HoRh(110)/CdF2(110), coincidence cell 2 was studied in r2SCAN+rVV10, where its shortest distance across the interface equals 2.17 Å and its interface dipole (ID) equals 0.0877 eV.
SiC2N4(110)/RbHgF3(110) was studied in r2SCAN+rVV10, where its shortest distance across the interface equals 1.60 Å.
Zr5Al3C(10-10)/NiFe2O4(100) [spinel (110)] was studied in r2SCAN+rVV10, where its shortest distance across the interface equals 1.81 Å and its interface dipole (ID) equals -0.40 eV.
Within r2SCAN+rVV10, MgSiAs2(001)/InP(100), coincidence cell 2 is found to have a minimum film–substrate interatomic distance of 2.26 Å.
CuAu3(110)/LaTaO4(100) was studied in r2SCAN+rVV10, where its shortest distance across the interface equals 1.98 Å and its interface dipole (ID) equals 1.35 eV.
zinc-blende BN(100)/Ga2AsP(001) [zincblende (100)] was studied in r2SCAN+rVV10, where its shortest distance across the interface equals 1.75 Å.
MnAs(10-10)/SrNb2O6(010) was studied in r2SCAN+rVV10, where its shortest distance across the interface equals 1.90 Å and its interface dipole (ID) equals 0.84 eV.
Within r2SCAN+rVV10, InSe(0001) [P-6m2]/MgGeP2(100) is found to have a shortest distance across the interface of 2.98 Å and an interface dipole (ID) of -0.149 eV.
Al6Ge5(10-11)/TiO2(101) [I4_1/amd] was studied in r2SCAN+rVV10, where its shortest distance across the interface equals 1.75 Å and its interface dipole (ID) equals -0.886 eV.
Within r2SCAN+rVV10, Ac(110)/SrF2(110), coincidence cell 2 is found to have a shortest distance across the interface of 2.63 Å and an interface dipole (ID) of 2.02 eV.
TiB2(10-11)/Bi2Te2S(0001) was studied in r2SCAN+rVV10, where its shortest distance across the interface equals 2.38 Å.
trigonal SiO2(01-11)/K2PtS2(001) was studied in r2SCAN+rVV10, where its shortest distance across the interface equals 2.15 Å.
Fm-3m Pt(111) on Fm-3m PbS(111), fit 4 was studied in r2SCAN+rVV10, where its shortest distance across the interface equals 2.61 Å and its interface dipole (ID) equals 1.83 eV.
Within r2SCAN+rVV10, P63/mmc Er(10-11) on Ibam Ba2ZnAs2(010) is found to have a shortest distance across the interface of 2.85 Å and an interface dipole (ID) of 1.35 eV.
Within r2SCAN+rVV10, Zr3O(10-11)/GeSe(001) is found to have a shortest distance across the interface of 2.48 Å and an interface dipole (ID) of -1.11 eV.
Within r2SCAN+rVV10, YZn(110)/cubic HfO2(110) is found to have a shortest distance across the interface of 2.27 Å and an interface dipole (ID) of 1.26 eV.